| formula | symmetry | case | method | frequency below which heat is carried in 100 nm grains (50%) [cm-1] | frequency below which heat is carried in 100 nm grains (90%) [cm-1] |
|---|---|---|---|---|---|
| Ca2NbN3 | Cmc21 | at 300 K | r2SCAN | 107 | 226 |
| FeRuTe4 | P2/m | at 600 K | r2SCAN | 85 | 152 |
| SrGeV2O8 | C2/c | at 600 K | r2SCAN | 62 | 445 |
| NiGa2TeO6 | C2/c | at 300 K | r²SCAN+U | 74 | 200 |